First-principles data

Task: estimate the DFT (r2SCAN) result for IrVHf₂O₈ (Cmm2).
Answer: lowest zone-centre optic mode frequency (negative when imaginary) 75.99 cm^-1, mean linear expansion coefficient α at 300 K 2.783 ppm/K, Gruneisen gamma at 300 K 0.745, heat capacity Cp at 300 K 224.4 J/(mol K) and entropy at 298.15 K 219.5 J/(mol K)

Task: estimate the DFT (PBEsol) result for ordered Sn₀.₂Ge₀.₁Si₀.₇ (Imm2).
Answer: lowest zone-centre optic mode frequency (negative when imaginary) 53.57 cm^-1, mean linear expansion coefficient α at 300 K 2.515 ppm/K, Gruneisen gamma at 300 K 0.374, heat capacity Cp at 300 K 21.36 J/(mol K) and entropy at 298.15 K 26.47 J/(mol K)